First-principles data

## trigonal Hg3Se2Te [#156]
PET-OMAD-S (machine-learned potential) results
lowest zone-centre optic mode frequency (negative when imaginary): 13.43 cm-1

## C15 LaCo2 [#227]
DFT-PBEsol results
lowest zone-centre optic mode frequency (negative when imaginary): 107.7 cm-1

## cubic TiNb6In [#200]
DFT-PBEsol results
lowest zone-centre optic mode frequency (negative when imaginary): 98.19 cm-1

## trigonal Cd3Zn3SeTe5 [#156]
DFT-r2SCAN results
lowest zone-centre optic mode frequency (negative when imaginary): 20.38 cm-1

## scheelite LuNbO4 [#88]
DFT-r2SCAN results
lowest zone-centre optic mode frequency (negative when imaginary): 106.0 cm-1
one-third of the trace of the high-frequency dielectric tensor: 4.590
long-wavelength index of refraction (isotropic average): 2.142
optical anisotropy Δn (n_e − n_o): -0.078

## cubic TiCuAl6 [#225]
DFT-PBEsol results
lowest zone-centre optic mode frequency (negative when imaginary): 73.05 cm-1
EPC constant λ: 0.289
mean free path of electrons at 300 K: 12.95 nm

## tetragonal CuPS3 [#136], external pressure of 6 GPa
r2SCAN+D4 results
lowest zone-centre optic mode frequency (negative when imaginary): 49.59 cm-1
one-third of the trace of the high-frequency dielectric tensor: 7.761
long-wavelength index of refraction (isotropic average): 2.786

## CaMn2NbO6 [P1]
DFT-PBEsol results
lowest zone-centre optic mode frequency (negative when imaginary): 140.9 cm-1

## monoclinic Br2ICl [#12]
r2SCAN+D3(BJ) results
remark: doubtful: it relaxed to a cell whose proportions differ from the given one's by over 8%
lowest zone-centre optic mode frequency (negative when imaginary): 32.62 cm-1

## Ag2ZnSnS4 [I-42m], +1% biaxial strain in the (001) plane
DFT-r2SCAN results
lowest zone-centre optic mode frequency (negative when imaginary): 44.99 cm-1

## ε-InSe [P-6m2], +2.4% uniaxial strain along [0001]
PET-OMAD-S+D3(BJ) (machine-learned potential) results
lowest zone-centre optic mode frequency (negative when imaginary): 20.88 cm-1

## Ag2HgZrTe4 [I-42m]
DFT-r2SCAN results
lowest zone-centre optic mode frequency (negative when imaginary): 21.01 cm-1

## cubic YAgCuIn [#216]
WC results
lowest zone-centre optic mode frequency (negative when imaginary): 100.8 cm-1

## trigonal Sc5FePo6 [#162]
DFT-r2SCAN results
remark: not the ground state; doubtful: the run may have ended in a false, metastable or unconverged electronic or spin state
lowest zone-centre optic mode frequency (negative when imaginary): -163.3 cm-1

## trigonal Sr3NbFe2S9 [#164]
DFT-PBEsol results
lowest zone-centre optic mode frequency (negative when imaginary): -97.96 cm-1

## rhombohedral In2Al2PSb3 [#160], biaxially strained by -1% in the (0001) plane
DFT-r2SCAN results
lowest zone-centre optic mode frequency (negative when imaginary): 29.73 cm-1